| Compound | Space group | Theory | Result |
|---|---|---|---|
| tetragonal cadmium germanium arsenide (101)/tetragonal silver aluminum selenide (101), lattice match 2 | - | r²SCAN+rVV10 | work of separation 0.78 J/m^2; shortest interatomic distance across the interface 2.56 Å |
| intermetallic Sc$_4$Cu$_2$GaAl | R$\bar{3}$m | r2SCAN | absorption cross section per unit volume of a small sphere in water from 400 to 700 nm 17 μm²/μm³; absorption cross section per unit volume of a small sphere in water from 700 to 1350 nm 7.1 μm²/μm³ |